Calculations on VNi9Al2 (space group P4/mmm, no. 123) with DFT (r2SCAN) yield an energy above hull of 0.0 meV/atom, a cohesive energy of 4.85 eV/atom, a states at Fermi level of 0.50 per eV per atom, an unenhanced Sommerfeld coefficient of 14.2 mJ/(mol K²) and a density of 8.04 g/cm³.
With DFT (r2SCAN), we obtain for GeIrO4 (space group Cmmm, no. 65) an energy above hull of 99 meV/atom, a cohesive energy of 5.01 eV/atom, a states at Fermi level of 0.24 per eV per atom, an unenhanced Sommerfeld coefficient of 3.42 mJ/(mol K²), a density of 9.02 g/cm³ and a formation energy with spin-orbit coupling of -1.302 eV/atom.